Bi₃GaO₆ in Cmc2₁ was studied in r²SCAN+rVV10, where its unit-cell volume (40 atoms) equals 599.2 Å³.

Tl₃MoNF₅ in P1 was studied in r²SCAN+U, where its unit-cell volume (Z = 1) equals 190.3 Å³.